At the r2SCAN+D4 level, MoO₂Cl₂·H₂O in Pmn2₁ shows a cell volume (Z = 2) of 244.0 Å³.

At the r2SCAN+rVV10 level, MgSe in P4₂/mnm shows a cell volume (8 atoms) of 216.3 Å³.

According to BLYP, TlAsSe2 in P21/c (remark: it relaxed far from the starting structure) has a cell volume (Z = 16) of 2568 Å³ and a volume per atom of 40.13 Å³.

According to TPSS, TiTaSi₂ in Pmc2₁ has a cell volume (Z = 2) of 118.7 Å³ and a volume per atom of 14.83 Å³.

According to DFT (r2SCAN), BaLaCuSe3 in Pnma has a cell volume (24 atoms) of 676.1 Å³ and a volume per atom of 28.17 Å³.

According to HSE03, In₂Se in P-3m1 has a cell volume of 84.57 Å³, a number of atoms in the cell of 3 and a volume per atom of 28.19 Å³.

According to DFT-PBEsol, MgHg2Zn2Se5 in R3m has a cell volume (hexagonal axes, 30 atoms) of 769.0 Å³ and a volume per atom of 25.63 Å³.

According to WC, HgZn₃Te₂S₂ in Cm has a cell volume of 392.6 Å³, a number of atoms in the cell of 16 and a volume per atom of 24.54 Å³.

According to DFT (LDA), GaAlO₃ in R-3 has a cell volume (hexagonal axes, 30 atoms) of 268.6 Å³.

At the PET-OMat-S (machine-learned potential) level, Zn₃Ge₂ in P4/mbm shows a cell volume of 186.2 Å³, a number of atoms in the cell of 10 and a volume per atom of 18.62 Å³.

At the hybrid DFT (HSE06) level, Y₂ScAlO₆ in C2/m shows a cell volume (20 atoms) of 224.7 Å³ and a volume per atom of 11.23 Å³.

According to rigid-ion Morse (force field), Zn₈Sn₃GeO₁₆ in Cm has a cell volume (56 atoms) of 617.1 Å³ and a volume per atom of 11.02 Å³.

According to DFT (r2SCAN), Cs₄Ca₄SbPAs₂ in I4mm has a cell volume of 920.7 Å³ and a number of atoms in the cell of 24.

According to r2SCAN+rVV10, cubic Rb₂TeI₆ has a cell volume (36 atoms) of 1552 Å³ and a volume per atom of 43.12 Å³.

At the DFT (r2SCAN) level, KLaF₄ in P4/mmm shows a cell volume (6 atoms) of 102.3 Å³.

According to MACE-MPA-0 (machine-learned potential), CrNi₆Bi in P4/mmm has a cell volume (8 atoms) of 100.7 Å³.

According to vdW-DF-C09, SnSi3 in P-4m2 has a cell volume (4 atoms) of 95.32 Å³.

According to DFT (r2SCAN), MgZn₂Cd₃Se₃Te₃ in Cm has a cell volume (Z = 2) of 705.7 Å³.

According to DFT (LDA), La₂ZrS₅ in Pnma has a cell volume of 660.2 Å³ and a number of atoms in the cell of 32.

At the DFT (r2SCAN) level, Y₂Rh₄ZnGa₃ in P-4m2 shows a cell volume of 176.6 Å³, a number of atoms in the cell of 10 and a volume per atom of 17.66 Å³.

At the r2SCAN+rVV10 level, NaIn₂I₃ in Immm shows a cell volume (12 atoms) of 460.9 Å³ and a volume per atom of 38.41 Å³.

According to DFT (r2SCAN), Fe₃C₄H₆S₃ in C2/m has a cell volume of 915.2 Å³ and a number of atoms in the cell of 64.

According to DFT-PBEsol, Rb₂TaBr₆ in Fm-3m has a cell volume of 1139 Å³, a number of atoms in the cell of 36 and a volume per atom of 31.64 Å³.

At the PBEsol+D3(BJ) level, NiAs-type MgTe in P6₃/mmc shows a cell volume (4 atoms) of 100.4 Å³.